First-principles data

compound; symmetry; theory; unit-cell volume (Z = 2) [Å³]
tetragonal Ta3W4C3; I4/mmm, No. 139; r²SCAN; 262.6